First-principles data

According to r²SCAN+U, KMn(HCO2)3 (C2/c, #15) has a net moment per formula unit of 0.00 μB.
At the r²SCAN+U level, CsFeO2 (Pnma, #62) shows a net moment per formula unit of 0.00 μB.
According to DFT-PBEsol, Na3CrO8 (I-42m, #121) (remark: another spin order may be lower) has a net moment per formula unit of 1.00 μB.
According to DFT-r2SCAN, molybdic anhydride-II has a net moment per formula unit of 0.00 μB.
According to DFT-HSE06, Mn3Ge (R-3m, #166) (remark: another spin order may be lower) has a net moment per formula unit of 13.07 μB.
According to LDA+SOC, Co4GaAl2Sn (Pmmm) (remark: another spin order may be lower) has a net moment per formula unit of 1.32 μB.
According to DFT-r2SCAN, CrIr (P4/mmm) has a net moment per formula unit of 0.00 μB.
According to DFT-HSE06, La3InO6 (Cmc21, #36) has a net moment per formula unit of 0.00 μB.
According to rVV10+SOC, VSn2S5Se (P3m1) (remark: another spin order may be lower) has a net moment per formula unit of 1.03 μB.
According to DFT-PBEsol, ScFe4P2 (P42/mnm, #136) has a net moment per formula unit of 2.42 μB.
According to DFT-HSE06, FePtPdCu (F222) (remark: another spin order may be lower) has a net moment per formula unit of 4.26 μB.
At the r²SCAN+U level, Ac2MnFeO6 (I4/m, #87) shows a net moment per formula unit of 0.00 μB.
At the r²SCAN+rVV10 level, Cd2PtS4 (Cmmm) shows a net moment per formula unit of 0.00 μB.
At the DFT-r2SCAN level, Tm6Ni3Zn2 (I4/mmm, #139) (remark: 4f moments left out) shows a net moment per formula unit of 0.00 μB.
At the DFT (LDA) level, rutile vanadium(IV) oxide shows a net moment per formula unit of 0.9 μB.
At the DFT-PBEsol level, Co6Mn5Fe (C2/m, #12) (remark: doubtful; another spin order may be lower) shows a net moment per formula unit of 1.34 μB.
According to DFT-PBEsol, Ni3Co4Ru (P4/mmm) (remark: another spin order may be lower) has a net moment per formula unit of 7.32 μB.
At the DFT-PBE level, CuV2O4 (Fd-3m) shows a net moment per formula unit of 0.00 μB.
According to r²SCAN+rVV10, BaLaCuSe3 (Pnma, #62) has a net moment per formula unit of 0.00 μB.
According to DFT-r2SCAN, YMnAl (P-62m, #189) has a net moment per formula unit of 1.5 μB.
At the DFT-PBEsol level, ScNb5C6 (C2/m, #12) shows a net moment per formula unit of 0.00 μB.
At the r²SCAN+rVV10 level, cubic barium metastannate shows a net moment per formula unit of 0.00 μB.
At the r²SCAN+U level, ZnVO(PO4) (C2/c, #15) shows a net moment per formula unit of 0.00 μB.
At the DFT-r2SCAN level, Mg2MnCo5B2 (Pbam, #55) shows a net moment per formula unit of 0.00 μB.
According to r²SCAN+rVV10, AgTa3V2O13 (R-3c, #167) has a net moment per formula unit of 0.00 μB.
At the r²SCAN+U level, nickelous oxide (NiO) (P-3m1, #164) shows a net moment per formula unit of 0.00 μB.
At the DFT-r2SCAN level, ZnInNTe (Pna21, #33) shows a net moment per formula unit of 0.00 μB.
At the DFT-r2SCAN level, Na2MnZnF6 (P4/mmm) shows a net moment per formula unit of 0.00 μB.
According to PBE+U, cobalt gallate (CoGa2O4) (Fd-3m, #227) has a net moment per formula unit of 0.00 μB.
At the DFT-r2SCAN level, HfTiCrIr (I4/mmm, #139) (remark: doubtful; another spin order may be lower) shows a net moment per formula unit of 0.90 μB.
According to DFT-r2SCAN, AlB2-type ZrB2 (P6/mmm) has a net moment per formula unit of 0.00 μB.
At the DFT-HSE06 level, NaGdSe2 (R-3m) (remark: other calculations of this phase find no net moment) shows a net moment per formula unit of 7.0 μB.